DFT results

r2SCAN+U run on FeAl(BO3)2 in R-3, at a temperature of 600 K finished: median free path (heat carriers) = 17 nm, median speed (heat carriers) = 5.0 km/s, median lifetime (heat carriers) = 3.1 ps